Calculated properties

Compound & Space group & System & Method & Remark & Migration barrier (within the (0 0 1) plane) [eV] \\
\hline
Al2O3 & R-3c & Mn migration by the interstitial mechanism, corundum, charge +1 & hybrid DFT (HSE06) & At the highest saddle the closed shell isn't the lowest electronic state; If the spin changes on the way, to 4 unpaired electrons, the barrier in r2SCAN could be as low as 2.69 eV; If the spin changes on the way, to 4 unpaired electrons, the barrier in HSE06 could be as low as 2.47 eV; If the spin changes on the way, to 2 unpaired electrons, the barrier in r2SCAN in the smaller cell could be as low as 3.43 eV & 4.39 \\